Simulation summary

trigonal magnesium antimonide
functional: HSE06 + spin-orbit coupling
Seebeck coefficient S (undoped, DOS scattering, 300 K): 318 uV/K
Seebeck coefficient S (undoped, DOS scattering, 600 K): 134 uV/K
Seebeck coefficient S (undoped, DOS scattering, 900 K): 71 uV/K

NaSi (C2/c)
functional: HSE06 + spin-orbit coupling
Seebeck coefficient S (undoped, DOS scattering, 900 K): -494 uV/K